Formula	Space group	System	Functional	Remark	Result
Nb5FeRu10B4	P4/m, No. 83	-	DFT (r2SCAN)	-	Fe-site V_zz -1.32 ×10²¹ V/m²; η_Q(Fe) 0.00; B-site V_zz 0.17 ×10²¹ V/m²; η_Q(B) 0.80; absolute value of the nuclear quadrupole coupling constant of boron 0.166 MHz; highest B NQR frequency 0.091 MHz
YMgCu4	F-43m, No. 216	(311) surface	DFT (r2SCAN)	-	surface energy 1.44 J/m²
LiLuNiPb	F-43m, No. 216	(001)-plane biaxial strain: +1.5%	MS-B86bl	-	elastic strain energy 3.226 meV atom⁻¹; average in-plane stress (tensile positive) 2.350 GPa
Ga2O3	-	migration of the Cl_O–V_O pair, β-phase, +1 charge state	DFT (r2SCAN)	this method missed its lab check	migration energy along the [0 1 0] direction 3.76 eV